DFT results

Calculations on CsVS2 (C2/c) with r²SCAN+rVV10 yield an energy above hull of 66 meV/atom, a cohesive energy of 4.32 eV/atom and a density of 3.53 g/cm³. With r²SCAN with HSE06 band edges, we obtain for a native Mg interstitial (Mg_{i}) in B1 magnesium sulphide (remark: further charges may be stable) a unpaired electrons (charge +2) of 0.00 and a unpaired electrons (charge +1) of 1.